{"compound": "ScSiSe", "space_group": "P4/nmm, No. 129", "method": "r²SCAN", "total spin moment per formula unit [μB]": 0.00}
{"compound": "MoP2O7", "space_group": "Pa-3, No. 205", "method": "r²SCAN+U", "total spin moment per formula unit [μB]": 2.0}
{"compound": "Ta4Tc", "space_group": "I4/m, No. 87", "method": "r²SCAN", "M_tot per f.u. [μ_B]": 0.00}
{"compound": "YAgO2", "space_group": "R-3m", "method": "r²SCAN", "magnetic moment [μB/formula unit]": 0.00}
{"compound": "MnCr2Se6", "space_group": "C2/m", "method": "r²SCAN+rVV10", "magnetic moment [μB per formula unit]": 7.58}
{"compound": "Fe4Co3Pt", "space_group": "P4/mmm, No. 123", "method": "PBE", "remark": "another spin order may be lower", "magnetic moment per formula unit [μB]": 17.09}
{"compound": "Zr2FeRu", "space_group": "Fm-3m, No. 225", "method": "r²SCAN", "total spin moment per formula unit [μB]": 0.00}
{"compound": "Li2PdSc4Si8O24", "space_group": "P-1, No. 2", "method": "r²SCAN", "magnetic moment [μB per formula unit]": 0.00}